DFT results

| crystal | space group | case | experiment | theory | remark | result |
|---|---|---|---|---|---|---|
| monoclinic Hg$_3$S$_2$Tl$_4$ | C2/m | - | - | r2SCAN+rVV10 | - | mean net atomic charge of Hg from Bader analysis -0.05 e; mean net atomic charge of Tl from Bader analysis 0.49 e; mean net atomic charge of S from Bader analysis -0.91 e |
| tetragonal BiHfNbO$_6$ | P4$_2$nm | - | - | r²SCAN | - | n(Bi 6s) per atom summed over filled states 1.8; occupied Bi 6s band centre relative to the VBM -7.92 eV; n(Bi 6p) per atom summed over filled states 1.2; occupied Bi 6p band centre relative to the VBM -4.50 eV; n(Hf 5d) per atom summed over filled states 1.6; occupied Hf 5d band centre relative to the VBM -4.05 eV |
| chalcopyrite zinc silicon arsenide | - | - | - | HSE | - | largest principal value of the lattice thermal conductivity tensor at 300 K (HSE06, phonon BTE) 21.26 W/m·K |
| orthorhombic WO$_2$F$_2$ (tungsten difluoride dioxide) | Cmcm | 600 K | - | r2SCAN+rVV10 | - | median heat-carrier MFP 3.1 nm; median group velocity of heat-carrying phonons 3.0 km s⁻¹; median phonon lifetime (heat-carrying modes) 0.92 ps |
| monoclinic Co$_6$GeZn$_5$ | P2/m | - | - | HSE | - | calculated band gap E$_g$ 0.0 eV |
| monoclinic As$_4$NiPd$_3$TiZr$_2$ | Pm | - | - | r²SCAN | - | main component V$_{zz}$ of the EFG tensor at Ti -1.23 ×10²¹ V/m²; Ti-site field-gradient asymmetry parameter 0.56; absolute value of the nuclear quadrupole coupling constant of titanium 7.37 MHz; max. NQR freq. (Ti) 1.53 MHz; main component V$_{zz}$ of the EFG tensor at Ni 1.21 ×10²¹ V/m²; Ni-site field-gradient asymmetry parameter 0.05 |
| La4O4Se2S | Amm2 | neutral La vacancy, site 2b at 0.5 0 0.02, La-rich | - | r²SCAN | - | defect formation enthalpy ΔH$_f$ 10.9 eV |
| triclinic Ag$_2$AuBr$_6$Pd | P1 | - | - | r2SCAN+rVV10 | - | shortest Pd–Br distance 2.45 angstrom; shortest Au–Br distance 2.52 angstrom; shortest Ag–Br distance 2.66 angstrom |
| orthorhombic CoIrNbRu | Pmmm | - | - | r²SCAN | - | G-modulus 135 GPa; Young's modulus 344 GPa; Poisson's coefficient ν 0.28; ρ 13.3 g/cm3; bulk modulus B 256 GPa; universal elastic anisotropy index 0.87 |
| KRbBr2 | Fm-3m | - | - | DFT-LDA | without LO-TO splitting | highest optical phonon frequency at Γ 96 cm^-1 |
| orthorhombic NiSO$_4$ (nickel sulfate) | Cmcm | - | Néel temperature 37 K (CrVO4 type), Curie-Weiss temperature -82 K (orthorhombic) | r2SCAN+U | - | antiferromagnetic transition temperature 26 K; MFA critical temperature T$_c$ 35 K; Weiss temperature θ$_W$ -41 K; bandwidth of the spin-wave dispersion 14 meV; speed of the fastest magnons 5.8 km s⁻¹; lowest spin-wave speed c$_{min}$ 1.1 km s⁻¹ |
| P4/mbm Mo3B2(201) on Fm-3m PbS(110) | - | - | - | r2SCAN+rVV10 | - | minimum atom–atom distance between film and substrate 2.41 angstrom; interface dipole (ID) 0.717 eV |